DFT results

r²SCAN + SOC gives electrons in InP3 in R-3m (remark: The undoped crystal's own electrons and holes change the coefficient by 10 μV/K or more up to 10²⁰ per cm³ at 300 K, up to 10²⁰ at 600 K and up to 10²⁰ at 900 K, and the second set's often at heavier doping and lower temperature too. Those values, of which some even have their sign reversed, hang on the overlap, and on giving electrons and holes the same relaxation time. r2SCAN can close a real gap. HSE06 gives these bands no gap) a (S²σ/τ)_max at room temperature of 1.1 ×10¹⁰ W/(m K² s), a (S²σ/τ)_max at T = 600 K of 3.6 ×10¹⁰ W/(m K² s) and a (S²σ/τ)_max at T = 900 K of 7.0 ×10¹⁰ W/(m K² s).

r²SCAN + SOC predicts that electrons in NaBa4Bi3O12 in Im-3m has a (S²σ/τ)_max at room temperature of 2.3 ×10¹⁰ W/(m K² s), a (S²σ/τ)_max at T = 600 K of 6.3 ×10¹⁰ W/(m K² s) and a (S²σ/τ)_max at T = 900 K of 11 ×10¹⁰ W/(m K² s).

r²SCAN + SOC gives holes in Ge₂HfO₈Zr in I-4m2, no. 119 a (S²σ/τ)_max at room temperature of 23 ×10¹⁰ W/(m K² s), a (S²σ/τ)_max at T = 600 K of 47 ×10¹⁰ W/(m K² s) and a (S²σ/τ)_max at T = 900 K of 58 ×10¹⁰ W/(m K² s).

HSE06 + SOC predicts that holes in AlGa₇P₈ in F-43m, no. 216 has a (S²σ/τ)_max at room temperature of 15 ×10¹⁰ W/(m K² s), a (S²σ/τ)_max at T = 600 K of 44 ×10¹⁰ W/(m K² s) and a (S²σ/τ)_max at T = 900 K of 77 ×10¹⁰ W/(m K² s).

r²SCAN + SOC predicts that electrons in PbS in Cmcm, no. 63 (remark: The undoped crystal's own electrons and holes change the coefficient by 10 μV/K or more up to 10¹⁸ per cm³ at 900 K, and the second set's often at heavier doping and lower temperature too. Those values hang on the gap, and on giving electrons and holes the same relaxation time. r2SCAN usually makes a gap too narrow. HSE06 gives these bands a gap of 1.29 eV) has a (S²σ/τ)_max at room temperature of 26 ×10¹⁰ W/(m K² s), a (S²σ/τ)_max at T = 600 K of 66 ×10¹⁰ W/(m K² s) and a (S²σ/τ)_max at T = 900 K of 100 ×10¹⁰ W/(m K² s).

r²SCAN + SOC gives electrons in HNSr₂ in R-3m, no. 166 a (S²σ/τ)_max at room temperature of 11 ×10¹⁰ W/(m K² s), a (S²σ/τ)_max at T = 600 K of 31 ×10¹⁰ W/(m K² s) and a (S²σ/τ)_max at T = 900 K of 54 ×10¹⁰ W/(m K² s).

HSE06 + SOC gives holes in Ga₂SSi in I-42d, no. 122 a (S²σ/τ)_max at room temperature of 34 ×10¹⁰ W/(m K² s), a (S²σ/τ)_max at T = 600 K of 71 ×10¹⁰ W/(m K² s) and a (S²σ/τ)_max at T = 900 K of 100 ×10¹⁰ W/(m K² s).

HSE06 + SOC predicts that electrons in Ag2BeSnSe4 in I-42m has a (S²σ/τ)_max at room temperature of 4.7 ×10¹⁰ W/(m K² s), a (S²σ/τ)_max at T = 600 K of 15 ×10¹⁰ W/(m K² s) and a (S²σ/τ)_max at T = 900 K of 26 ×10¹⁰ W/(m K² s).